DFT results

| formula | space group | theory | remark | result |
|---|---|---|---|---|
| SrZr4(PO4)6 | R-3, No. 148 | r2SCAN | - | unit-cell volume (hexagonal axes, 105 atoms) 1551 Å³ |
| Pb2HfTiO6 | P4/mmm, No. 123 | r2SCAN+rVV10 | - | unit-cell volume 130.2 Å³; number of formula units Z 1 |
| Cs2S3 | Cmc21 | HSE06+D3 | - | unit-cell volume (20 atoms) 643.6 Å³ |
| InBP2 | P3m1 | PET-OMat-S (machine-learned potential) | - | unit-cell volume (Z = 2) 144.9 Å³ |
| LiRh2Mg | Fm-3m, No. 225 | PET-OMat-S (machine-learned potential) | - | unit-cell volume 226.2 Å³; number of formula units Z 4 |
| Mo3Au2 | I4/mmm | HSE12 | - | unit-cell volume (Z = 2) 164.0 Å³; volume per atom 16.40 Å³ |
| Sn | Pm-3m, No. 221 | PBE | - | unit-cell volume (1 atom) 29.39 Å³ |
| CuIn2SbSe2 | I-4m2 | HSE06 | - | unit-cell volume 337.3 Å³; number of formula units Z 2; volume per atom 28.11 Å³ |
| ZrTi4HfN6 | P3m1, No. 156 | HSE06 | - | unit-cell volume 121.5 Å³; number of formula units Z 1; volume per atom 10.12 Å³ |
| Ti3Sn | Pmmn, No. 59 | MACE-MPA-0 (machine-learned potential) | - | unit-cell volume 143.6 Å³; number of formula units Z 2 |
| HfZrTa2Ge2 | I4mm | r2SCAN-L | - | unit-cell volume (12 atoms) 222.0 Å³; volume per atom 18.50 Å³ |
| Li3Ni4NbO8 | C2/m, No. 12 | PBE+U | - | unit-cell volume (32 atoms) 303.7 Å³ |
| Ca2MgCd3 | P63/mmc, No. 194 | r2SCAN | - | unit-cell volume 304.8 Å³; number of formula units Z 2 |
| AlInGa4As6 | Cm, No. 8 | PBEsol | - | unit-cell volume (24 atoms) 564.8 Å³; volume per atom 23.53 Å³ |
| LiPSe2 | Cc, No. 9 | PET-MAD-S 1.6 (machine-learned potential) | - | unit-cell volume (16 atoms) 350.6 Å³; volume per atom 21.91 Å³ |
| Hf3TiCN3 | Pmmm, No. 47 | LDA | - | unit-cell volume (8 atoms) 87.28 Å³ |
| CdAuAlS4 | R3m, No. 160 | MACE-MPA-0 (machine-learned potential) | doubtful: it relaxed to a cell whose proportions differ from the given one's by over 8% | unit-cell volume (hexagonal axes, 21 atoms) 458.3 Å³ |
| 14H-SiC | P3m1, No. 156 | EDIP (force field) | - | unit-cell volume 290.6 Å³; number of formula units Z 14 |
| zinc-blende BP | F-43m | PBEsol | - | unit-cell volume 92.42 Å³; number of formula units Z 4 |
| Mn3Co20B6 | Fm-3m | r2SCAN | - | unit-cell volume (116 atoms) 1137 Å³ |
| Rh6GeB3 | P21/m, No. 11 | r2SCAN | - | unit-cell volume (20 atoms) 243.6 Å³; volume per atom 12.18 Å³ |
| Ru2Cu3 | I4/mmm, No. 139 | LDA | - | unit-cell volume (Z = 2) 120.1 Å³ |
| KNaBi2Se4 | P2/m, No. 10 | r2SCAN+rVV10 | - | unit-cell volume 227.0 Å³; number of formula units Z 1 |
| NbV2Mo | C2, No. 5 | HSE06 | - | unit-cell volume 118.6 Å³; number of formula units Z 2 |
| CsAg5Te3 | P42/mnm, No. 136 | B3LYP | - | unit-cell volume (36 atoms) 1146 Å³; volume per atom 31.82 Å³ |
| Pb2SiGe3 | P3m1, No. 156 | optB88-vdW | - | unit-cell volume (6 atoms) 178.1 Å³ |
| Fe2CoPd | R-3m, No. 166 | r2SCAN | - | unit-cell volume (hexagonal axes, Z = 6) 305.0 Å³ |
| GdCoPb5 | P4/mmm, No. 123 | SevenNet-l3i5 (machine-learned potential) | - | unit-cell volume (7 atoms) 188.2 Å³ |
| CoSbS | Pbca, No. 61 | r2SCAN | - | unit-cell volume (Z = 8) 403.0 Å³ |
| BaFe2O4 | P6322, No. 182 | r2SCAN+rVV10 | - | unit-cell volume (Z = 2) 221.3 Å³; volume per atom 15.81 Å³ |
| Y4MgAg3 | Im-3m, No. 229 | r2SCAN | - | unit-cell volume (Z = 2) 393.4 Å³; volume per atom 24.59 Å³ |
| CoP | P63/mmc, No. 194 | LDA | - | unit-cell volume 45.34 Å³; number of formula units Z 2 |